Ba2HfTiO6 in Fm-3m | r2SCAN+rVV10 | cell volume V: 539.6 Å³ | number of formula units Z: 4 | volume per atom: 13.49 Å³
orthorhombic La$_{5}$NiAg$_{2}$ in Pbam, No. 55 | r2SCAN meta-GGA | cell volume V: 485.1 Å³ | number of formula units Z: 2 | volume per atom: 30.32 Å³
monoclinic Al$_{2}$GaB$_{2}$P$_{5}$ in Cm, No. 8 | DFT-LDA | cell volume V (20 atoms): 321.7 Å³ | volume per atom: 16.08 Å³
CoTi2NbS6 in R-3 | r2SCAN meta-GGA | cell volume V (hexagonal axes): 518.7 Å³ | number of atoms in the cell: 30
YPd4Si in Cmmm | r2SCAN meta-GGA | cell volume V (12 atoms): 203.0 Å³
orthorhombic Sr$_{3}$TlBi$_{2}$ in Immm, No. 71 | r2SCAN+rVV10 | cell volume V: 430.9 Å³ | number of atoms in the cell: 12
hexagonal indium arsenide in P6$_{3}$/mmc, No. 194 | r2SCAN meta-GGA | cell volume V: 93.10 Å³ | number of formula units Z: 2 | volume per atom: 23.27 Å³
tetragonal chromium tetrafluoride in P4$_{2}$/mnm, No. 136 | GGA-PBE | cell volume V (20 atoms): 327.6 Å³
powellite (calcium molybdate) | r2SCAN meta-GGA | cell volume V (Z = 4): 310.9 Å³
monoclinic Ag$_{2}$AuSbTe$_{4}$ in P2/m, No. 10 | r2SCAN+rVV10 | cell volume V (8 atoms): 210.5 Å³
monoclinic SrCa$_{3}$Hg$_{8}$ in Cm, No. 8 | PET-OMAD-S (machine-learned potential) | cell volume V: 601.5 Å³ | number of atoms in the cell: 24
trigonal CdZn$_{4}$Te$_{5}$ in P3m1, No. 156 | r2SCAN meta-GGA | cell volume V: 597.2 Å³ | number of formula units Z: 2
PtNiGeSi in Pmn21 | MACE-MPA-0 (machine-learned potential) | cell volume V (Z = 2): 116.3 Å³
orthorhombic AgSnInSe$_{3}$ in Cmcm, No. 63 | HSE06 hybrid DFT | cell volume V (Z = 4): 630.1 Å³
tetragonal ErPt$_{2}$Si$_{2}$ in P4/nmm, No. 129 | r2SCAN meta-GGA | cell volume V (10 atoms): 169.1 Å³
Na3TaSe4 in I-43m | r2SCAN meta-GGA | cell volume V (Z = 2): 416.6 Å³